Calculated properties

Task: estimate the r2SCAN result for MgWO₄·2H₂O (space group P2₁/c).
Answer: EST (electron) 1.13 eV, electron polaron level below the CBM 2.44 eV and depth of the self-trapped electron level on W 2.44 eV

Task: estimate the r2SCAN result for caesium lithium molybdate (space group I4̄).
Answer: EST (electron) 1.00 eV, electron polaron level below the CBM 2.24 eV and depth of the self-trapped electron level on Mo 2.24 eV